First-principles data

Formula, Space group, Functional, E_above_hull [meV/atom], Cohesive energy [eV per atom], N(EF) [per eV per atom], Band-structure Sommerfeld coefficient γ_band [mJ/(mol K²)], ρ [g/cm3]
Ti₂V₃Fe, R3̄m, r2SCAN meta-GGA, 10, 4.75, 0.68, 9.66, 6.00